Zr3Cu4Sn4 [#121], 119Sn Mössbauer spectroscopy by r²SCAN => average isomer shift relative to CaSnO3 or SnO2 1.66 mm/s
ZnInAlTe4 [I-4] by r²SCAN+rVV10 => K/μ 1.77, speed of longitudinal sound waves 3.38 km s⁻¹, shear wave velocity 1.92 km s⁻¹, Debye-averaged speed of sound 2.13 km s⁻¹, Debye temperature 200 K, κL,min 0.40 W/m-K
BaS3 [Aea2] by r²SCAN+rVV10 => K/μ 4.31, speed of longitudinal sound waves 3.45 km s⁻¹, shear wave velocity 1.45 km s⁻¹, Debye-averaged speed of sound 1.64 km s⁻¹, Debye temperature 162 K, κL,min 0.39 W/m-K
Mg2(AsO4)F [#9] by r²SCAN => max. longitudinal piezo coefficient e 0.28 C/m2, largest longitudinal piezoelectric modulus d 2.0 pC/N, largest shear piezoelectric strain coefficient 4.3 pC/N, magnitude of the hydrostatic piezoelectric coefficient dh 1.9 pC/N, maximum longitudinal piezoelectric voltage coefficient g33* 33.3 mV m/N, highest thickness coupling coefficient k_t² 0.7 %
Ca2MgAg [#123] by r²SCAN => cell volume per atom 28 Å3/atom
Al5As4Sb [I-4m2], -0.5% uniaxial strain along [001] by HSE06 => theoretical Eg 1.8 eV
ScHfIr6 [#123] by r²SCAN => ε2^inter(0.5 eV) 58, ε2^inter(0.75 eV) 45, ε2^inter(1 eV) 50, ε2^inter(1.25 eV) 46, ε2^inter(1.5 eV) 25, ε2^inter(2 eV) 26
Ti5Ir [Cmmm] by r²SCAN => total magnetic moment per atom 0.0 μB per atom
ordered Hf0.5Zr0.5O2 [#2], (1-11) facet, terminated by O over O and O by r²SCAN => surface energy per unit area 1.2 J m⁻²
AgCu3In4Te8 [#1] by r²SCAN+SOC (remark: The undoped crystal's own electrons and holes change the coefficient by 10 μV/K or more up to 10¹⁸ per cm³ at 600 K and up to 10¹⁹ at 900 K, and the second set's often at heavier doping and lower temperature too. Those values, of which some even have their sign reversed, hang on the gap, and on giving electrons and holes the same relaxation time. r2SCAN usually makes a gap too narrow. HSE06 gives these bands a gap of 0.75 eV) => intrinsic electrical conductivity divided by the relaxation time at 300 K 0.0030 ×10¹⁸ per Ω m s, intrinsic electrical conductivity divided by the relaxation time at 600 K 0.14 ×10¹⁸ per Ω m s, intrinsic electrical conductivity divided by the relaxation time at 900 K 0.58 ×10¹⁸ per Ω m s
Mg8Pt2In [#12] by r²SCAN => mean Bader atomic volume of magnesium 8.9 Å^3, mean Bader atomic volume of platinum 53.8 Å^3, mean Bader atomic volume of indium 55.1 Å^3
BaAuCdGe2 [#119] by PET-OMat-S (machine-learned potential) => cell volume per atom 24 Å3/atom
Rh4Pt5Cu [P4/mmm] by r²SCAN => mean Bader atomic volume of rhodium 13.5 Å^3, mean Bader atomic volume of platinum 15.9 Å^3, mean Bader atomic volume of copper 10.2 Å^3
In2Se3-tet on MgPSe3 by HSE06 with r²SCAN's spin-orbit shift => theoretical bandgap of MgPSe3 3.04 eV, theoretical bandgap of In2Se3-tet 1.50 eV
La2Rh3PdIn2 [#156] by r²SCAN => unscreened Drude plasma frequency ħω_p 3.60 eV, lowest bare plasma energy over all polarisations 2.54 eV, energy of the lowest-lying plasmon 10.57 eV, percentage of solar radiation absorbed by an opaque slab 41 %, visible light transmittance of a 10 nm film 25 %, energy width ΔE of the hyperbolic window 0.00 eV
Sc2Pt4GaAl [#38] by r²SCAN => EFG Vzz (Ga) 4.67 ×10²¹ V/m², EFG asymmetry (Ga) 0.47, unsigned quadrupole coupling constant (QCC) of Ga 19.3 MHz, highest nuclear quadrupole resonance frequency of gallium 10.0 MHz, EFG Vzz (Al) 1.13 ×10²¹ V/m², EFG asymmetry (Al) 0.69
holmium oxysulfide [#164], mobile holes (h⁺) by r²SCAN+SOC => maximum S²σ/τ at 300 K 11 ×10¹⁰ W/(m K² s), maximum S²σ/τ at 600 K 28 ×10¹⁰ W/(m K² s), maximum S²σ/τ at 900 K 43 ×10¹⁰ W/(m K² s)
CuPt-ordered GaAs0.5P0.5, vacant arsenic site (Va_As) by DD-RSH-CAM (remark: further charges may be stable) => (-2/-3) triple acceptor level above the valence band 1.77 eV, (-2/-3) triple acceptor level below the conduction band 0.15 eV
2H-moly disulfide [#194], gallium-on-molybdenum substitution (Ga_Mo) by r²SCAN+rVV10 with HSE06 band edges (remark: further charges may be stable) => no-phonon line energy for electron trapping by the defect in charge state 0 1.14 eV, relaxation energy for electron capture in charge state 0 0.05 eV, peak emission energy Eem for electron capture at charge 0 (if radiative) 1.09 eV, emission FWHM at 300 K for electron capture in charge state 0 0.12 eV
NdCuSi [#194] by r²SCAN => λ 0.31, relative contribution of the three lowest phonon branches to λ 25 %, superconducting Tc without 4f moments 0.00 K, superconducting transition temperature from an anisotropic calculation without 4f moments 0.00 K, electronic heat capacity coefficient renormalised by electron-phonon coupling 4.1 mJ/(K² mol of formula units), DOS at EF summed over both spin channels 0.44 per eV per atom
Co2Pt2GeSi [#99] by r²SCAN => plasma energy 3.36 eV, vF,rms 3.39 ×10⁵ m/s, ρ·λ 16.4 ×10⁻¹⁶ Ω m², lowest Drude plasma frequency 2.95 eV, maximum Drude plasma frequency 3.55 eV, product of resistivity and electron mean free path along the most favourable axis 14.1 ×10⁻¹⁶ Ω m²
HfMoZr4N6 [#6] by HISS => average DOS within approximately ±0.4 eV of the Fermi level 0.236 states/eV per atom
Sn5Te4 [#87] by r²SCAN+rVV10 => ρ_calc 6.44 g cm⁻³, ΔE vs. competing phases 181 meV/atom, cohesive energy 3.11 eV per atom, N(EF) 0.34 per eV per atom
Fe6Zn2Al [#12] by r²SCAN => Fe 3d PDOS at EF (states/eV/Fe atom) 0.56, Zn 3d PDOS at EF (states/eV/Zn atom) 0.021, Al 3p PDOS at EF (states/eV/Al atom) 0.32
GaTeF [#6] by r²SCAN+rVV10 => CBM effective mass 0.37 m_e
Mg14CoNi [#38] by r²SCAN => mean Bader atomic volume of magnesium 15.8 Å^3, mean Bader atomic volume of cobalt 51.2 Å^3, mean Bader atomic volume of nickel 46.5 Å^3
SrPbSe2 [P4/mmm] by r²SCAN => CBM effective mass 0.17 m_e
MgRh4 [I4/m] by r²SCAN => incompressibility 203 GPa
Sr3V(BO3)3 [R-3], at 300 K by r²SCAN+U => lattice contribution to the thermal conductivity 2.3 W/m-K, lattice thermal conductivity κl in the absence of isotopic disorder 2.3 W/m-K, lattice thermal conductivity at a grain size of 100 nm 1.9 W/m-K, phonon thermal diffusivity 0.95 mm²/s, ρc_v 2.38 MJ/(m³ K), heat-capacity-weighted phonon–phonon linewidth in per cent of frequency 2.6
2H-copper aluminum dioxide [#194], -4.5% uniaxial strain along [1-100] by GGA-PBEsol => min. optical phonon freq. at Γ (imag. as negative) 74.99 cm⁻¹, κl,avg (300 K) 69.20 W/m-K, lattice contribution to the thermal conductivity normal to the c axis at 300 K 62.55 W/m-K, lattice contribution to the c-axis thermal conductivity at 300 K 82.49 W/m-K, directionally averaged lattice thermal conductivity at 300 K without isotope scattering 70.41 W/m-K [lab value: unstrained CuAlO2 (delafossite, R-3m): thermal conductivity = 3.5 W/(m K) (298 K, bulk material), thermal conductivity = 3.5 W/(m K) (298 K)]
Hf2SbTe2 [#166] by r²SCAN+rVV10 => cell volume per atom 28 Å3/atom
Ba3Pt2Sb3 [Cmcm] by r²SCAN+rVV10 => reflectance (λ = 450 nm) 40 %, reflectance (λ = 550 nm) 36 %, reflectance (λ = 633 nm) 30 %, reflectance (λ = 650 nm) 30 %